Computed values

Task: estimate the r²SCAN with spin–orbit coupling result for VNi4Pt in P21/m.
Answer: magnetic anisotropy constant K 1.19 MJ/m³, anisotropy energy E_ani 0.26 meV per magnetic atom, magnetic hardness parameter κ 5.53, theoretical maximum energy product 10 kJ/m³ and spin magnetisation 0.22 T

Task: estimate the r²SCAN with spin–orbit coupling result for VMnMgF6 in P4_2nm, No. 102.
Answer: magnetic anisotropy constant K -0.086 MJ/m³, anisotropy energy E_ani -0.029 meV per magnetic atom and spin magnetisation 0.21 T